V2Rh5Ge(112) surface (P4/mmm), slab: large | r2SCAN meta-GGA | adsorption energy of O by r2SCAN: -1.02 eV
Fe3Co7(010) surface (C2/m) | r2SCAN meta-GGA | adsorption energy of O by r2SCAN: -0.81 eV | adsorption energy of N by r2SCAN: -0.57 eV | adsorption energy of N less that of O by r2SCAN: 0.231 eV
cochromite (cobalt chromite), (100) surface plane | r2SCAN meta-GGA | adsorption energy of O by r2SCAN: 0.88 eV | adsorption energy of CO by r2SCAN: -1.65 eV | adsorption energy of O less that of CO by r2SCAN: 2.53 eV